When Hf2Pt9Sb (P4/mmm) is calculated with DFT-r2SCAN, the NN Hf–Pt separation is 2.81 Å, the smallest platinum–platinum separation d_min is 2.81 Å and the NN Pt–Sb separation is 2.84 Å. When Ag2AuMgY4 (R-3m) is calculated with DFT-r2SCAN, the NN Y–Au separation is 3.00 Å, the NN Y–Ag separation is 3.04 Å and the NN Y–Mg separation is 3.23 Å. When CuCo2Fe3(PO4)6 (P1) is calculated with r2SCAN+U, the NN P–O separation is 1.51 Å, the NN Fe–O separation is 1.90 Å, the NN Cu–O separation is 1.91 Å and the NN Co–O separation is 2.04 Å. When PdPt9Zn2 (P4/mmm) is calculated with DFT-r2SCAN, the NN Pt–Zn separation is 2.73 Å, the smallest platinum–platinum separation d_min is 2.74 Å and the NN Pd–Pt separation is 2.77 Å. We ran DFT-r2SCAN on Na2PbPuF8 (Pmmm) and found that its NN Pu–F separation is 2.21 Å, its NN Na–F separation is 2.31 Å and its NN Pb–F separation is 2.45 Å. We ran DFT-r2SCAN on Cu4O5Pt (P2/m) and found that its NN Cu–O separation is 1.93 Å and its NN Pt–O separation is 2.02 Å. When K3S4Tl2 (C2/c) is calculated with r2SCAN+rVV10, the NN Tl–S separation is 2.60 Å and the NN K–S separation is 3.14 Å. We ran r2SCAN+rVV10 on C15H15NO4 (P-1) and found that its NN H–O separation is 0.99 Å, its NN C–H separation is 1.08 Å, its NN C–O separation is 1.23 Å and its NN C–N separation is 1.33 Å. When Fr2I6NaTl (Fm-3m) is calculated with r2SCAN+rVV10, the NN Tl–I separation is 2.97 Å, the NN Na–I separation is 3.07 Å and the NN Fr–I separation is 4.28 Å. We ran r2SCAN+rVV10 on Ca(H2SO4)2(HSO4)2 (P-1) and found that its NN H–O separation is 1.00 Å, its NN S–O separation is 1.44 Å and its NN Ca–O separation is 2.30 Å. We ran r2SCAN+rVV10 on BiSb2Te6Tl3 (C2/m) and found that its NN Sb–Te separation is 3.09 Å, its NN Bi–Te separation is 3.14 Å and its NN Tl–Te separation is 3.34 Å. When Ag2Ga2Zn3 (C2/m) is calculated with DFT-r2SCAN, the smallest zinc–zinc separation d_min is 2.65 Å and the NN Ag–Ga separation is 2.68 Å. We ran r2SCAN+rVV10 on K2PdS4V (Fddd) and found that its NN V–S separation is 2.18 Å, its NN Pd–S separation is 2.36 Å and its NN K–S separation is 3.26 Å. When Hg3In2S6 (R3) is calculated with r2SCAN+rVV10, the NN In–S separation is 2.46 Å and the NN Hg–S separation is 2.47 Å. We ran DFT-r2SCAN on Ba2NiAsN (P4/mmm) and found that its NN Ni–N separation is 1.75 Å, its NN Ba–N separation is 2.93 Å and its NN Ba–As separation is 3.41 Å. We ran DFT-r2SCAN on Ga2Pt5 (Pnma) and found that its NN Pt–Ga separation is 2.54 Å. When AgF4Y (Cmmm) is calculated with DFT-r2SCAN, the NN Y–F separation is 2.13 Å and the NN Ag–F separation is 2.41 Å. When NaO12Pu4 (P-1) is calculated with r2SCAN+U, the NN Pu–O separation is 1.84 Å and the NN Na–O separation is 2.38 Å. When Ca2Cu6Sb5 (I4/mmm) is calculated with DFT-r2SCAN, the NN Cu–Sb separation is 2.59 Å and the NN Ca–Sb separation is 3.37 Å. When NaAlGe (P4/nmm) is calculated with DFT-r2SCAN, the NN Al–Ge separation is 2.60 Å and the NN Na–Ge separation is 3.13 Å. When FeMn3 (P4/mmm) is calculated with DFT-r2SCAN, the NN Mn–Fe separation is 2.63 Å and the smallest manganese–manganese separation d_min is 2.69 Å. When MnSe4Zn3 (P-43m) is calculated with DFT-r2SCAN, the NN Zn–Se separation is 2.46 Å and the NN Mn–Se separation is 2.52 Å. We ran r2SCAN+rVV10 on Cl2FGeTl (P2_1/m) and found that its NN Ge–F separation is 1.81 Å, its NN Ge–Cl separation is 2.36 Å and its NN Tl–F separation is 2.81 Å. We ran DFT-r2SCAN on K2O5Ti2 (C2/m) and found that its NN Ti–O separation is 1.71 Å and its NN K–O separation is 2.70 Å.